Calculations on AlGaN of 85% aluminum composition grown at 1300 °C and Δμ(N) = −1 eV with 10^18 silicon atoms per cm³ with r2SCAN (Freysoldt) yield a log10 electron carrier concentration (cm^-3) of 17.76, a log10 of the concentration of fixed negative charges in cm⁻³ of 16.83 and a donor supersaturation Δμ of -0.0788 eV.
Calculations on AlGaN of 90% aluminum composition grown at 1120 °C and Δμ(N) = −0.18 eV with 10^18.7 silicon atoms per cm³ with HSE (32% exact exchange) defect energies with charge neutrality yield a log10 electron carrier concentration (cm^-3) of 15.28 and a donor supersaturation Δμ of 0.294 eV.